Simulation summary

compound	functional	remark	result
a-Hf₀.₃₁Al₀.₃La₀.₂Ti₀.₁₉O₁.₇₅	r2SCAN with HSE06's shift	a learned potential made the glass	theoretical Tauc band gap 4.711 eV; index of refraction (n) for 633 nm light 2.009
a-B₀.₆₂Si₀.₃₈O₁.₆₉	r2SCAN with HSE06's shift	a learned potential made the glass	theoretical Tauc band gap 8.036 eV; index of refraction (n) for 633 nm light 1.480
a-Ge₀.₃₄As₀.₃Se₀.₃₆	r2SCAN with HSE06's shift	a learned potential made the glass; this method failed a lab check: Tauc gap, between like materials	theoretical Tauc band gap 0.947 eV
a-SiAlYOxNy (Si:Al:Y = 65:21:14, O:N = 77:23)	r2SCAN with HSE06's shift	a learned potential made the glass	theoretical Tauc band gap 5.345 eV; index of refraction (n) for 633 nm light 1.739
a-BMgOxNy (B:Mg = 58:42, O:N = 72:28)	r2SCAN with HSE06's shift	a learned potential made the glass	theoretical Tauc band gap 5.216 eV; index of refraction (n) for 633 nm light 1.684
a-Nb₀.₅₈Si₀.₄₂O₂.₂₉	r2SCAN with HSE06's shift	a learned potential made the glass	theoretical Tauc band gap 4.472 eV; index of refraction (n) for 633 nm light 1.839
amorphous Si71P19Sr10 oxide	r2SCAN with HSE06's shift	a learned potential made the glass	theoretical Tauc band gap 7.198 eV; index of refraction (n) for 633 nm light 1.507
a-SiCaAlOxNy (Si:Ca:Al = 41:30:29, O:N = 71:29)	r2SCAN with HSE06's shift	a learned potential made the glass	theoretical Tauc band gap 5.041 eV; index of refraction (n) for 633 nm light 1.750
a-Ge₀.₁₆Sb₀.₄₈Te₀.₃₆	r2SCAN with HSE06's shift	a learned potential made the glass; this method failed a lab check: Tauc gap, between like materials	theoretical Tauc band gap 0.426 eV
a-Ga₀.₁₇Ge₀.₃₃Se₀.₅	r2SCAN with HSE06's shift	a learned potential made the glass; this method failed a lab check: Tauc gap, between like materials	theoretical Tauc band gap 0.950 eV
a-SiAlOxNy (Si:Al = 78:22, O:N = 22:78)	r2SCAN with HSE06's shift	a learned potential made the glass	theoretical Tauc band gap 4.82 eV; index of refraction (n) for 633 nm light 1.938
a-Hf₀.₃₅Al₀.₂₃Si₀.₂₂Zr₀.₂O₁.₈₈₅	r2SCAN with HSE06's shift	a learned potential made the glass	theoretical Tauc band gap 5.618 eV; index of refraction (n) for 633 nm light 1.878
a-Al₀.₆₃Zr₀.₂₇Hf₀.₁O₁.₆₈₅	r2SCAN with HSE06's shift	a learned potential made the glass	theoretical Tauc band gap 5.537 eV; index of refraction (n) for 633 nm light 1.900
a-Hf₀.₅₂Zr₀.₃₇Al₀.₁₁O₁.₉₄₅	r2SCAN with HSE06's shift	a learned potential made the glass	theoretical Tauc band gap 5.285 eV; index of refraction (n) for 633 nm light 2.104
a-Al₀.₆₈Ba₀.₃₂O₁.₃₄	r2SCAN with HSE06's shift	a learned potential made the glass	theoretical Tauc band gap 5.410 eV; index of refraction (n) for 633 nm light 1.704
amorphous Ge45Si10As8Te37	r2SCAN with HSE06's shift	a learned potential made the glass; this method failed a lab check: Tauc gap, between like materials	theoretical Tauc band gap 0.413 eV
a-Hf₀.₇₁Zr₀.₂₂Al₀.₀₇O₁.₉₆₅	r2SCAN with HSE06's shift	a learned potential made the glass	theoretical Tauc band gap 5.353 eV; index of refraction (n) for 633 nm light 2.106
a-Hf₀.₇₃Al₀.₂₇O₁.₈₆₅	r2SCAN with HSE06's shift	a learned potential made the glass	theoretical Tauc band gap 5.555 eV; index of refraction (n) for 633 nm light 2.003
a-Ge₀.₄₂Sb₀.₀₇Te₀.₃Se₀.₂₁	r2SCAN with HSE06's shift	a learned potential made the glass; this method failed a lab check: Tauc gap, between like materials	theoretical Tauc band gap 0.569 eV
a-Ge₀.₃₆Sb₀.₃Te₀.₃₄	r2SCAN with HSE06's shift	a learned potential made the glass; this method failed a lab check: Tauc gap, between like materials	theoretical Tauc band gap 0.341 eV
a-Hf₀.₈₅La₀.₁₅O₁.₉₂₅	r2SCAN with HSE06's shift	a learned potential made the glass	theoretical Tauc band gap 5.546 eV; index of refraction (n) for 633 nm light 2.076
amorphous Ge25Ga19Se46Te10	r2SCAN with HSE06's shift	a learned potential made the glass; this method failed a lab check: Tauc gap, between like materials	theoretical Tauc band gap 1.149 eV
a-Sb₀.₅₃Te₀.₂₇Se₀.₂	r2SCAN with HSE06's shift	a learned potential made the glass; this method failed a lab check: Tauc gap, between like materials	theoretical Tauc band gap 0.492 eV
a-SiCaOxNy (Si:Ca = 59:41, O:N = 63:37)	r2SCAN with HSE06's shift	a learned potential made the glass	theoretical Tauc band gap 5.036 eV; index of refraction (n) for 633 nm light 1.795